First-principles data

Formula  Space group  Theory  Result
AgTe2  No. 205  r2SCAN+rVV10  ε2 at 3 eV excluding the intraband (Drude) term 6.1; ε2 at 5 eV excluding the intraband (Drude) term 8.1
Rh3CoFe4  No. 123  r2SCAN  ε2 at 3 eV excluding the intraband (Drude) term 24; ε2 at 5 eV excluding the intraband (Drude) term 6.1
Sr2Zn4In3Ge  P-4m2  r2SCAN  ε2 at 0.5 eV excluding the intraband (Drude) term 76; ε2 at 0.75 eV excluding the intraband (Drude) term 41; ε2 at 1 eV excluding the intraband (Drude) term 23; ε2 at 1.25 eV excluding the intraband (Drude) term 22; ε2 at 1.5 eV excluding the intraband (Drude) term 16; ε2 at 2 eV excluding the intraband (Drude) term 18
Al6ScY5  No. 71  r2SCAN  ε2 at 0.5 eV excluding the intraband (Drude) term 6.7; ε2 at 0.75 eV excluding the intraband (Drude) term 13; ε2 at 1 eV excluding the intraband (Drude) term 18; ε2 at 1.25 eV excluding the intraband (Drude) term 31; ε2 at 1.5 eV excluding the intraband (Drude) term 37; ε2 at 2 eV excluding the intraband (Drude) term 29